compound & space group & system & method & remark & result & experiment \\
\hline
CuHf & #129 & - & DFT-r2SCAN & - & average Bader volume of Hf 16.9 Å³; average Bader volume of Cu 15.8 Å³ & - \\
AgPdCa₄ & #124 & - & DFT-r2SCAN & - & volume 29.4 Å^3/atom & - \\
Cr₂CdSe₃S & #44 & - & DFT-r2SCAN & - & net magnetic moment μ 0.86 μB per atom & - \\
La4RuPt & C2/c & - & DFT-r2SCAN & - & 450 nm reflectance 46 %; 550 nm reflectance 46 %; 633 nm reflectance 45 %; 650 nm reflectance 45 % & - \\
W5Ag & Cmmm & +2% biaxial strain in the (001) plane, other dimensions held & DFT-r2SCAN & - & density of electronic states g(E) within roughly 0.2 eV on either side of the Fermi level 0.831 states/eV per atom; strain-induced change in total energy 24.32 meV per atom; avg. in-plane stress (+ = tension) 11.36 GPa & - \\
CaMg3O4 & Cmmm & holes & HSE06 + spin-orbit coupling & - & thermopower at 900 K for a doping level of 1e+18 cm⁻³ 808 uV/K; thermopower at 900 K for a doping level of 1e+19 cm⁻³ 610 uV/K; thermopower at 900 K for a doping level of 1e+20 cm⁻³ 414 uV/K; thermopower at 900 K for a doping level of 1e+21 cm⁻³ 229 uV/K & - \\
Ni₇MgLi₆O₁₆ & #2 & - & DFT-r2SCAN & - & ΔHf -1.54 eV/atom & - \\
SrCaAg2 & Amm2 & - & DFT-r2SCAN & - & real part ε1 of the complex permittivity for 633 nm light -10; imaginary part of the dielectric function at 633 nm 9.8 & - \\
CsCl-type TiTc(100) deposited on tetragonal ZrAl₃(001) & - & - & r²SCAN+rVV10 & - & work of separation W_sep 4.66 J m⁻²; shortest nearest-neighbour distance across the interface 2.38 Å; work function of TiTc minus that of ZrAl₃ -0.159 eV & - \\
cubic Y₃KF₁₀ & - & - & DFT-HSE06 & - & electronic dielectric constant 2.26; optical index n 1.50; birefringence δ 0.000; below-bandgap Fresnel reflectance 0.040; optical polarizability 13.6 Å³ per formula unit & refractive index = 1.4856 (cubic, at 600 nm, 300 K) \\
AlRh₅Sc₂B₂ & #127 & positive charge carriers (holes) & r²SCAN + spin-orbit coupling & The undoped crystal's own electrons and holes change the coefficient by 10 μV/K or more up to 10²¹ per cm³ at 300 K, up to 10²¹ at 600 K and up to 10²¹ at 900 K, and the second set's often at heavier doping and lower temperature too. Those values hang on the overlap, and on giving electrons and holes the same relaxation time. r2SCAN can close a real gap. HSE06 gives these bands no gap & thermopower at 600 K for a doping level of 1e+18 cm⁻³ 34 uV/K; thermopower at 600 K for a doping level of 1e+19 cm⁻³ 34 uV/K; thermopower at 600 K for a doping level of 1e+20 cm⁻³ 34 uV/K; thermopower at 600 K for a doping level of 1e+21 cm⁻³ 31 uV/K & - \\
Mo₃VSn₃SbO₁₆ & #6 & - & DFT-r2SCAN & - & shear modulus 16 GPa; tensile modulus 37 GPa & - \\
Mn₂MgC & #160 & - & DFT-r2SCAN & - & ΔHf -0.04 eV/atom & - \\
NpBa₂K₃O₆ & #12 & - & DFT-r2SCAN & - & effective mass of conduction electrons along a direction inclined 5° to the reciprocal lattice vector a* 6.0 m_0; electron effective mass in a direction tilted 5 degrees from the c axis 17 m_0; me*[010] 20 m_0 & - \\
Ca₃BN₃ & #123 & - & perturbation theory (r²SCAN) & - & electronic contribution to the dielectric constant as entered in AMSET 4.9 & - \\
Sr₂B₂S₅ & #1 & - & r²SCAN+rVV10 & - & elastic tensor component C24 -1.5 GPa; elastic tensor component C25 -1.9 GPa; elastic tensor component C26 -6.6 GPa; elastic tensor component C34 2.1 GPa; elastic tensor component C35 -19.0 GPa; elastic tensor component C36 -8.3 GPa & - \\